When BaRhAs2 in R-3m, no. 166 is calculated with SevenNet-0 (machine-learned potential) (remark: doubtful: it relaxed to a cell whose proportions differ from the given one's by over 8%), the lowest optical phonon at the zone centre (negative if imaginary) is 56.24 cm⁻¹.
We ran r²SCAN on LiSrSmS3 in C2/m, no. 12 and found that its field gradient Vzz (Li) is -0.129 ×10²¹ V/m², its field gradient's asymmetry (Li) is 0.17, its quadrupole coupling size (Li) is 0.125 MHz, its highest NQR line (Li) is 0.063 MHz, its field gradient Vzz (Sr) is 3.22 ×10²¹ V/m² and its field gradient's asymmetry (Sr) is 0.29.
When Al2Ni3As in R-3m, no. 166 is calculated with MACE-MPA-0 (machine-learned potential), the lowest optical phonon at the zone centre (negative if imaginary) is -111.4 cm⁻¹.
We ran r²SCAN + SOC on MnNiPd2 in I4/mmm and found that its magnetic anisotropy constant is 2.14 MJ/m³ and its magnetic anisotropy energy is 0.37 meV per magnetic atom.
We ran r²SCAN+rVV10 on ZrSiTe4 in Cmc21 (at 600 K) and found that its frequency below which heat is carried (50%) is 38 cm-1 and its frequency below which heat is carried (90%) is 77 cm-1.
When Zr(0001) on LiYF4(112) (scheelite structure) is calculated with r²SCAN+rVV10 (remark: this method failed a lab check: a work of adhesion's change between two substrates), the work of separation is 0.970 J/m², the work of adhesion (at most twice the metal's surface energy) is 0.966 J/m² and the contact angle is 120 degrees.
We ran r²SCAN on CaCoP in P213 and found that its states at the Fermi level per eV per atom of its element (Ca 3d) is 0.12, its states at the Fermi level per eV per atom of its element (Co 3d) is 0.44 and its states at the Fermi level per eV per atom of its element (P 3p) is 0.16.
We ran HSE06 on SrFeF5 in C2/c, no. 15 and found that its sizes of the largest moments within atomic spheres (Fe) is 4.08 μB and its sizes of the largest moments within atomic spheres (F) is 0.11 μB.
When a neutral Ba vacancy (10-fold site) in Ba2ZnS3 in Pnma (48-atom cell) is calculated with GAM (remark: doubtful: the moment doesn't fit the electron count, so bands are partly filled on this k-mesh), the net spin moment of the cell is 1.856 μB and the largest spin moment on one atom is 0.156 μB.
We ran r²SCAN on In2O3 in Pbcn and found that its elastic constant (C11) is 263 GPa, its elastic constant (C12) is 139 GPa, its elastic constant (C13) is 136 GPa, its elastic constant (C22) is 299 GPa, its elastic constant (C23) is 123 GPa and its elastic constant (C33) is 294 GPa.
When 6H-SiC in P6_3mc, no. 186 (pressurized to 2.5 GPa) is calculated with MN12-L, the calculated smallest direct gap is 3.629 eV. In experiments on SiC (3C, F-43m) at ambient pressure, the smallest direct gap is 6.0 eV (298 K).
We ran r²SCAN on Ni2PtIn in I4/mmm and found that its volume is 13.9 Å³/atom.
When a neutral native Ga interstitial in ordered Sc3.5Ga1.5N in Cmmm, no. 65 (supercell of 24 atoms) is calculated with r²SCAN, the largest shift of a host atom is 0.538 Å.
We ran r²SCAN with HSE06 band edges on Zn on Cu's site in CuMg2GaS4 in I-42m (in the growth that favours it most) (remark: further charges may be stable) and found that its formation energy with Fermi level in mid gap is 0.19 eV.
We ran r²SCAN+U+rVV10 shifted to the HSE06 gap on KBiMn2Cl8 in P-1, no. 2 and found that its refractive index at long wavelengths is 1.89, its electronic permittivity is 3.57, its refractive index at 589 nm is 1.95, its birefringence at long wavelengths is 0.047, its birefringence at 589 nm is 0.056 and its Abbe number is 21.
When CaTl2I4 in C2/m, no. 12 is calculated with HSE06, the calculated smallest direct gap is 3.547 eV.
We ran r²SCAN+rVV10 on K3Ce2TiSe6 in C2/m, no. 12 and found that its energy above hull is 44 meV/atom, its cohesive energy is 4.50 eV/atom and its density is 4.40 g/cm³.
When amorphous (Al2O3)0.53(Ta2O5)0.47 is calculated with r²SCAN (remark: a learned potential made the glass), the static dielectric constant is 12.031.
When RhPt4Cu4 in I4/mmm, no. 139 is calculated with r²SCAN, the interband ε2 (3 eV) is 12 and the interband ε2 (5 eV) is 5.1.
When ordered Mg0.5Cd0.5Te0.5S0.5 in R3m, no. 160 is calculated with Boltzmann equation in r²SCAN+rVV10, the share of the lattice thermal conductivity that is tunnelling between modes at 300 K by the Boltzmann equation in r2SCAN is 1.14 %, the ratio of the lattice thermal conductivity in r2SCAN with dispersion forces at 300 K in the best direction to that in the worst is 1.5, the lattice thermal conductivity in r2SCAN with dispersion forces at 300 K in the worst direction is 5.22 W/(m K), the mean width of the phonons, as a share of their frequency, in r2SCAN with dispersion forces at 300 K is 1.4 % and the mean lattice thermal conductivity at 300 K by the Boltzmann equation in r2SCAN is 6.97 W/(m K).
We ran r²SCAN on Ca3MgAg in P2_1/m, no. 11 and found that its reflectance (450 nm) is 68 %, its reflectance (550 nm) is 75 %, its reflectance (633 nm) is 78 % and its reflectance (650 nm) is 78 %.
We ran LDA on TaMnPd6 in P4/mmm, no. 123 (pressurized to 15 GPa) and found that its density of states within about 0.2 eV of the Fermi level is 0.295 states/eV per atom, its spin polarisation near the Fermi level is 38.25 %, its largest spin moment on one atom is 3.632 μB, its magnetocrystalline anisotropy (positive for an easy axis) is -0.008 meV/atom, its magnetocrystalline anisotropy per volume (positive for an easy axis) is -0.098 MJ/m³ and its orbital moment of the most magnetic element is 0.032 μB.
When RbTlSc2Te4 in P-6m2 is calculated with SevenNet-0 (machine-learned potential), the volume is 33.5 Å³/atom.
When Y5SbSe5 in C2/m, no. 12 is calculated with r²SCAN+rVV10, the absorption of a small sphere in water (400 to 700 nm) is 6.3 μm²/μm³ and the absorption of a small sphere in water (700 to 1350 nm) is 23 μm²/μm³.